At the PBEsol+DMFT level, CuFeCoSn2 (Pmma) shows a Sommerfeld constant of 22.225 mJ/(mol K²).
At the r²SCAN+rVV10 level, Ba4Rh2AgZn (P-6m2) shows a hull distance of 52 meV per atom, a cohesive energy per atom of 3.40 eV/atom, a DOS at the Fermi level of 0.69 per eV per atom, a γ_bare of 13.12 mJ/(mol K²) and a calculated density of 5.17 g cm⁻³.
According to PBEsol+DMFT, Ti4O5 (I4/m) (+1% biaxial strain in the (001) plane) has a Sommerfeld constant of 13.257 mJ/(mol K²).
At the r2SCAN level, Sr3RhSn2 (Pnma) shows a hull distance of 83 meV per atom, a cohesive energy per atom of 3.53 eV/atom, a DOS at the Fermi level of 0.52 per eV per atom, a γ_bare of 7.38 mJ/(mol K²), a calculated density of 5.07 g cm⁻³ and a ΔEf with SOC of -0.644 eV/atom.